RuC$_{4}$O$_{4}$F$_{6}$ [P-1]; r²SCAN+rVV10; constant-volume specific heat capacity at 298 K: 0.680 J/(g K)
Ti$_{2}$AgZn$_{3}$ [P4/mmm]; DFT-r2SCAN; maximum spin moment within an atomic sphere: 0.78 μB
La$_{3}$YO$_{6}$ [Ia-3]; DFT-r2SCAN; phonon free energy at 50 K: 50 meV per atom; phonon free energy at 100 K: 48 meV per atom; phonon free energy at 200 K: 36 meV per atom; phonon free energy at 298 K: 15 meV per atom; phonon free energy at 600 K: -88 meV per atom; phonon free energy at 1000 K: -282 meV per atom
Mg$_{2}$ScCl$_{6}$ [P-1]; DFT-HSE06; maximum absolute local magnetic moment on Sc (atomic-sphere integration): 0.58 μB
Sr$_{4}$SbTe$_{2}$Cl [I4/mmm], (100) in-plane biaxial strain of +1.2%; DFT-r2SCAN (remark: without LO-TO splitting); highest Γ-point phonon frequency: 141 cm⁻¹
Y$_{2}$AgAl [P4/mmm]; DFT-r2SCAN; electronic DOS at the Fermi energy: 0.56 per eV per atom
Zr$_{6}$RuGe$_{2}$ [P-62m]; DFT-r2SCAN; volume-normalised absorption cross-section of a small spherical particle in water over 400–700 nm: 15 μm²/μm³; volume-normalised absorption cross-section of a small spherical particle in water over 700–1350 nm: 5.0 μm²/μm³
BiMnIn$_{2}$Se$_{6}$ [C2/c]; r²SCAN+rVV10; mean net atomic charge of Bi from Bader analysis: 1.18 e; mean net atomic charge of Mn from Bader analysis: 1.21 e; mean net atomic charge of In from Bader analysis: 1.13 e; mean net atomic charge of Se from Bader analysis: -0.78 e
In2Au4BiSb [Amm2], 1 + 1 superlattice; DFT-HSE06; DOS near E$_{F}$ (about ±0.4 eV): 0.326 states/eV per atom
BaBiSe$_{3}$ [C2/m]; r²SCAN+rVV10; nearest-neighbour Se–Se distance: 2.43 Å; closest Bi–Se contact distance: 2.66 Å; closest Ba–Se contact distance: 3.24 Å
MnIn$_{12}$ [Im-3], under 3 GPa; MS-PBEl; DOS near E$_{F}$ (about ±0.4 eV): 0.470 states/eV per atom; spin polarisation in the vicinity of the Fermi level: -16.53 %; maximum local spin moment: 3.905 μB
Zr$_{2}$HgAl [I4/mmm]; PET-OMat-S (machine-learned potential) (remark: without LO-TO splitting); highest Γ-point phonon frequency: 257 cm⁻¹
HfTiMn$_{2}$ [P4/mmm]; DFT-r2SCAN; magnitude of m$_{s}$(Hf) with SOC: 0.50 μB; magnitude of m$_{s}$(Ti) with SOC: 1.10 μB; magnitude of m$_{s}$(Mn) with SOC: 3.11 μB; spin contribution to the total magnetic moment with SOC: 3.78 μB per formula unit
Y$_{5}$RhSe$_{4}$ [I4/mmm]; DFT-r2SCAN; 4d-projected local density of states at the Fermi level per eV per yttrium atom: 0.67; 4d-projected local density of states at the Fermi level per eV per rhodium atom: 0.25; 4p-projected local density of states at the Fermi level per eV per selenium atom: 0.054
Li$_{2}$SrPuBr$_{8}$ [P-1]; r²SCAN+rVV10; electron effective mass: 50.00 mₑ
Mn$_{3}$Si$_{2}$Te$_{6}$ [P-31c]; r²SCAN+rVV10; r.m.s. amplitude of thermal vibration of Mn along the c-axis at T = 298 K: 0.133 Å; r.m.s. amplitude of thermal vibration of Mn transverse to the c-axis at T = 298 K: 0.126 Å; r.m.s. amplitude of thermal vibration of Si along the c-axis at T = 298 K: 0.108 Å; r.m.s. amplitude of thermal vibration of Si transverse to the c-axis at T = 298 K: 0.094 Å; r.m.s. amplitude of thermal vibration of Te along the c-axis at T = 298 K: 0.118 Å; r.m.s. amplitude of thermal vibration of Te transverse to the c-axis at T = 298 K: 0.100 Å
Sc$_{6}$Mg$_{2}$CN [Fm-3m]; DFT-r2SCAN; Sc local moment: 0.09 μB; Mg local moment: 0.09 μB; C local moment: -0.04 μB
TaCN$_{3}$ [P6$_{3}$/m]; r²SCAN+rVV10; V/N: 10.6 Å³ per atom
Sr$_{3}$Ir$_{2}$Ga$_{3}$ [Cmcm]; DFT-r2SCAN; imaginary part of the interband dielectric function at 0.5 eV: 68; imaginary part of the interband dielectric function at 0.75 eV: 49; imaginary part of the interband dielectric function at 1 eV: 27; imaginary part of the interband dielectric function at 1.25 eV: 18; imaginary part of the interband dielectric function at 1.5 eV: 16; imaginary part of the interband dielectric function at 2 eV: 15
monoclinic Ag$_{2}$CO$_{3}$; r²SCAN+rVV10; bulk modulus K: 75 GPa
Ba$_{2}$CaIrO$_{6}$ [Fm-3m]; DFT-r2SCAN; Ba-projected mean phonon frequency: 89 cm⁻¹; Ca-projected mean phonon frequency: 267 cm⁻¹; Ir-projected mean phonon frequency: 204 cm⁻¹; O-projected mean phonon frequency: 386 cm⁻¹
CsTbS$_{2}$ [R-3m]; r²SCAN and r²SCAN+rVV10; highest LO frequency of the IR-active modes: 292 cm⁻¹
NiRhPdGa [F-43m]; DFT-r2SCAN; mean net atomic charge of Ni from Bader analysis: 0.25 e; mean net atomic charge of Rh from Bader analysis: -0.46 e; mean net atomic charge of Pd from Bader analysis: -0.42 e; mean net atomic charge of Ga from Bader analysis: 0.64 e
α-Al(111)/hexagonal K$_{3}$P(0001) stack; r²SCAN+rVV10; shortest interfacial contact distance: 3.53 Å; interfacial dipole energy: 2.02 eV
CsNa2P [Pmmn]; SCAN+rVV10; E$_{form}$: -0.42 eV/atom
Mn$_{2}$Fe$_{2}$Ni [I4mm], +1% [001] uniaxial strain, lateral dimensions fixed; MEAM (force field); lowest q = 0 optical phonon frequency ν$_{opt}$ (minus sign if imaginary): 91.03 cm⁻¹
CsCr3Te5 [C2/m]; DFT-HSE06; calculated single-spin-channel band gap: 1.51 eV
Ni$_{2}$FePaO$_{6}$ [R3]; r²SCAN+U; VB effective density of states at room temperature: 1e+20 per cm³; separation of the two highest valence bands in the VBM spin channel: 0.36 eV; magnitude of the VBM offset between spin channels: 0.18 eV
CaPb$_{3}$ [Pm-3m], CB electrons; HSE06+SOC; thermoelectric power (TEP) at 600 K with doping of 1e+18 per cubic centimetre: -28 uV/K; thermoelectric power (TEP) at 600 K with doping of 1e+19 per cubic centimetre: -28 uV/K; thermoelectric power (TEP) at 600 K with doping of 1e+20 per cubic centimetre: -31 uV/K; thermoelectric power (TEP) at 600 K with doping of 1e+21 per cubic centimetre: -46 uV/K
Co3AsO8 [C2/m]; r²SCAN+U; separation of the two highest valence bands in the VBM spin channel: 0.00 eV
Ba$_{2}$Eu$_{3}$Cu$_{2}$Mn$_{2}$O$_{12}$ [I4/mmm]; r²SCAN+U (remark: metallic, and in good metals electrons carry most of the heat); ratio of bulk modulus to shear modulus: 1.80; longitudinal speed of sound: 5.73 km s⁻¹; speed of sound (transverse waves): 3.23 km s⁻¹; average acoustic velocity: 3.60 km s⁻¹; characteristic Debye temperature Θ: 460 K; glass limit of κ$_{lat}$: 1.3 W/m·K
Ba$_{4}$Se$_{2}$BrCl [P2/m]; r²SCAN+rVV10; mean net atomic charge of Ba from Bader analysis: 1.27 e; mean net atomic charge of Se from Bader analysis: -1.57 e; mean net atomic charge of Br from Bader analysis: -0.97 e; mean net atomic charge of Cl from Bader analysis: -0.97 e